First-principles data

Formula, Symmetry, Theory, Voigt–Reuss–Hill shear modulus [GPa], Polycrystalline Young's modulus (Hill) [GPa], Stiffness matrix element C11 [GPa], Stiffness matrix element C12 [GPa], Stiffness matrix element C13 [GPa], Stiffness matrix element C33 [GPa]
K3In2I5, I4/mmm, PET-OMat-S (machine-learned potential), 5.63, 14.44, 18.42, 11.70, 3.15, 26.93